First-principles data

According to r²SCAN+rVV10 with HSE06 band edges, Tc(10-10) [P6_3/mmc]/KDyS2(10-14) [R-3m] (remark: this method failed a lab check: a barrier's change between two metals on one substrate; 4f levels left out) has a φBn of 0.753 eV and a φBp of 2.41 eV. At the r²SCAN+rVV10 with HSE06 band edges level, Fm-3m LaSb(100) on R-3m MgCN2(01-12) (remark: this method failed a lab check: a barrier's change between two metals on one substrate) shows a φBn of 1.95 eV and a φBp of 3.08 eV. According to r²SCAN with HSE06 band edges, a Pd5B2/AlN(000-1) stack (remark: this method failed its lab check) has a φBn of 2.58 eV and a φBp of 3.03 eV. At the r²SCAN+rVV10 with HSE06 band edges level, Er(0001) [P6_3/mmc]/BeO(0001)A [P6_3mc] (remark: this method failed a lab check: a barrier's change between two metals on one substrate; 4f levels left out) shows a φBn of 3.42 eV and a φBp of 6.17 eV. According to r²SCAN+rVV10 with HSE06 band edges, Nb(111) [Im-3m]/Sc2O2S(0001) [P6_3/mmc] (remark: this method failed a lab check: a barrier's change between two metals on one substrate) has a φBn of 0.680 eV and a φBp of 2.56 eV. According to r²SCAN+rVV10 with HSE06 band edges, MgAg(110) [Pm-3m]/GaAs(110) [F-43m] (remark: this method failed a lab check: a barrier's change between two metals on one substrate) has a φBn of 0.720 eV and a φBp of 0.586 eV. At the r²SCAN with HSE06 band edges level, YAg on AlN(000-1) (remark: this method failed its lab check) shows a φBn of 2.26 eV and a φBp of 3.35 eV. At the r²SCAN with HSE06 band edges level, a RhAs/GaN(10-10) stack (remark: this method failed its lab check) shows a φBn of 1.25 eV and a φBp of 1.90 eV.